{"compound": "orthorhombic As1 B1 Ga2 N2", "space_group": "No. 44", "method": "HSE", "unit-cell volume (12 atoms) [Å³]": 145.4}
{"compound": "Al2AsP", "space_group": "C222", "method": "revTPSS", "unit cell volume [Å³]": 521.6, "number of atoms in the cell": 24}
{"compound": "monoclinic Nb2 O10 Ta1 V1", "space_group": "No. 6", "method": "GGA-PBEsol", "unit cell volume (14 atoms) [Å³]": 187.2}
{"compound": "rhombohedral At1 Na1 O3", "space_group": "No. 161", "method": "r²SCAN", "unit-cell volume (hexagonal axes, 30 atoms) [Å³]": 450.4}
{"compound": "LaPd5Al4", "space_group": "P4/mmm", "method": "HSE03", "unit cell volume [Å³]": 159.6, "number of atoms in the cell": 10, "volume per atom [Å³]": 15.96}
{"compound": "tetragonal Ba1 Mg1 Sr2", "space_group": "No. 139", "method": "r²SCAN", "unit cell volume [Å³]": 788.0, "number of formula units Z": 4}
{"compound": "orthorhombic Al1 Ir2 Mg2", "space_group": "No. 71", "method": "SevenNet-0 (machine-learned potential)", "cell volume V [Å³]": 177.1, "number of formula units Z": 2}
{"compound": "trigonal Al3 Cu1 Ti4", "space_group": "No. 156", "method": "GGA-PBEsol", "unit-cell volume (8 atoms) [Å³]": 126.0}
{"compound": "tetragonal Hf5 Rh4 Zr1", "space_group": "No. 123", "method": "PET-OMat-S (machine-learned potential)", "cell volume V [Å³]": 184.3, "number of formula units Z": 1}
{"compound": "cubic Ba1 O6 Sr1 Ta1 Tl1", "space_group": "No. 216", "method": "HSEsol", "unit-cell volume (40 atoms) [Å³]": 568.6, "volume per atom [Å³]": 14.21}
{"compound": "cubic Mg1 Ni1 Ru1 Zr1", "space_group": "No. 216", "method": "GGA-PBEsol", "cell volume (Z = 4) [Å³]": 244.1}
{"compound": "ZnSi22P6H6", "space_group": "R-3", "method": "r²SCAN", "cell volume (hexagonal axes, Z = 3) [Å³]": 2203}
{"compound": "hexagonal Dy1 In1 Pt2", "space_group": "No. 194", "method": "r²SCAN", "unit cell volume (Z = 2) [Å³]": 160.5}
{"compound": "rhombohedral Sn1 Te2 Zn1", "space_group": "No. 166", "method": "LDA", "volume of the conventional unit cell (hexagonal axes) [Å³]": 626.4, "number of atoms in the cell": 24, "volume per atom [Å³]": 26.10}
{"compound": "orthorhombic Fe5 Rh1", "space_group": "No. 65", "method": "r²SCAN", "unit cell volume (Z = 2) [Å³]": 147.8}
{"compound": "Ca2AlGeO6", "space_group": "P21/c", "method": "r2SCAN+rVV10", "volume of the conventional unit cell [Å³]": 205.2, "number of atoms in the cell": 20}
{"compound": "rhombohedral S3 Se1 Tl3 V1", "space_group": "No. 160", "method": "vdW-DF2", "cell volume V (hexagonal axes) [Å³]": 753.1, "number of formula units Z": 3, "volume per atom [Å³]": 31.38}
{"compound": "monoclinic Co1 N5 Ti2 W1", "space_group": "No. 12", "method": "r²SCAN", "unit-cell volume (Z = 4) [Å³]": 366.1}
{"compound": "cubic C1 Si7", "space_group": "No. 215", "method": "SevenNet-l3i5 (machine-learned potential)", "volume of the unit cell [Å³]": 143.3, "number of atoms in the cell": 8, "volume per atom [Å³]": 17.91}
{"compound": "tetragonal PbTiO3", "space_group": "P4mm", "method": "GGA-PBE", "unit cell volume (5 atoms) [Å³]": 70.26}
{"compound": "orthorhombic Ba1 Cd1 Sn2", "space_group": "No. 38", "method": "SevenNet-0 (machine-learned potential)", "remark": "doubtful: it relaxed to a cell whose proportions differ from the given one's by over 8%", "cell volume V (8 atoms) [Å³]": 284.0}
{"compound": "zinc-blende InSb", "method": "r²SCAN", "unit cell volume [Å³]": 282.1, "number of formula units Z": 4, "volume per atom [Å³]": 35.26}
{"compound": "cubic Ti", "space_group": "No. 229", "method": "revPBE", "unit cell volume (2 atoms) [Å³]": 35.30}
{"compound": "cubic Te1 Ti7", "space_group": "No. 225", "method": "rSCAN", "volume of the unit cell (Z = 4) [Å³]": 554.8}